## trigonal Li2MnN2 [P-3m1]
r²SCAN results
unit cell volume: 41.33 Å³
number of atoms in the cell: 5

## ZnTiCl6 [R-3]
PET-MAD-S 1.6 (machine-learned potential) results
unit cell volume (hexagonal axes): 525.1 Å³
number of atoms in the cell: 24

## rhombohedral La3AlO6 [R32]
GGA-PBEsol results
unit cell volume (hexagonal axes, 60 atoms): 901.7 Å³
volume per atom: 15.03 Å³

## trigonal Hf2ZrSe2Te4 [P3m1]
LDA results
unit cell volume (9 atoms): 236.4 Å³

## 2H-WS2 [P63/mmc]
rVV10 results
unit cell volume (Z = 2): 111.6 Å³
volume per atom: 18.61 Å³

## TiVO4 [P212121]
GGA-PBEsol results
unit cell volume (24 atoms): 246.5 Å³

## tetragonal Ga2TeS [P4/mmm]
GGA-PBEsol results
unit cell volume: 84.54 Å³
number of formula units Z: 1

## In7P2As5 [R3m]
GFN1-xTB (tight binding) results
unit cell volume (hexagonal axes): 1159 Å³
number of formula units Z: 3
volume per atom: 27.60 Å³

## orthorhombic CrSiO3 [Pmma]
r2SCAN+rVV10 results
remark: not the ground state
unit cell volume (10 atoms): 119.2 Å³

## monoclinic Tm3ScS6 [C2/m]
r²SCAN results
unit cell volume: 475.6 Å³
number of formula units Z: 2
volume per atom: 23.78 Å³

## monoclinic Sn5Te6 [C2/m]
HSE results
unit cell volume: 717.4 Å³
number of formula units Z: 2

## orthorhombic K2O2 [Cmce]
HSE results
unit cell volume: 305.6 Å³
number of atoms in the cell: 16
volume per atom: 19.10 Å³

## triclinic C6H12N2O8 [P-1]
r2SCAN+D3(BJ) results
unit cell volume: 242.1 Å³
number of atoms in the cell: 28

## ScNb5C3 [C2/m]
r²SCAN results
unit cell volume: 523.4 Å³
number of formula units Z: 4

## zinc blende AlN
LDA results
unit cell volume (Z = 4): 81.34 Å³

## orthorhombic Ca3Ti2O7 [Cmc21]
rigid-ion Morse (force field) results
unit cell volume (Z = 4): 575.3 Å³

## orthorhombic MgScTiCSn [Pmmm]
GGA-PBEsol results
unit cell volume: 82.38 Å³
number of atoms in the cell: 5

## rhombohedral AuInO2 [R-3m]
r²SCAN results
unit cell volume (hexagonal axes, 12 atoms): 177.1 Å³

## orthorhombic AlBiTe [Pnma]
GGA-PBEsol results
unit cell volume (12 atoms): 365.2 Å³

## cubic V4Mn7NiGa4 [P-43m]
r²SCAN results
remark: doubtful
unit cell volume: 216.3 Å³
number of atoms in the cell: 16

## hexagonal UPt2Al3 [P6/mmm]
rMS-RPBEl results
remark: not the ground state
unit cell volume: 104.1 Å³
number of formula units Z: 1

## orthorhombic Li2TaNbO6 [Pmm2]
GGA-PBEsol results
unit cell volume (10 atoms): 122.4 Å³

## trigonal CdHg2Zn3Te6 [P3m1]
PBEsol+U results
unit cell volume: 372.1 Å³
number of formula units Z: 1

## chalcopyrite ZnGeP2 [I-42d]
MACE-MPA-0 (machine-learned potential) results
unit cell volume (16 atoms): 329.2 Å³

## rhombohedral Mg2STe [R3m]
PET-OMat-S (machine-learned potential) results
unit cell volume (hexagonal axes): 340.6 Å³
number of atoms in the cell: 12

## monoclinic CoSn2Si2 [C2/m]
MACE-MPA-0 (machine-learned potential) results
unit cell volume: 366.8 Å³
number of atoms in the cell: 20
volume per atom: 18.34 Å³

## orthorhombic K2MnO4 [Pnma]
r2SCAN+U results
unit cell volume: 457.5 Å³
number of formula units Z: 4
volume per atom: 16.34 Å³

## monoclinic Ba2LaTaO6 [C2/m]
GGA-PBEsol results
unit cell volume (20 atoms): 317.0 Å³
volume per atom: 15.85 Å³

## Fe5Al2Ge [P4/nmm]
r²SCAN results
unit cell volume (Z = 2): 200.6 Å³
volume per atom: 12.54 Å³

## tetragonal HfSe [I41md]
HSE results
unit cell volume: 151.8 Å³
number of formula units Z: 4

## tetragonal VZrCN [P4mm]
GGA-PBEsol results
unit cell volume: 85.02 Å³
number of formula units Z: 2
volume per atom: 10.63 Å³

## tetragonal CaAlIn [I4/mmm]
r²SCAN results
unit cell volume (Z = 4): 302.4 Å³
volume per atom: 25.20 Å³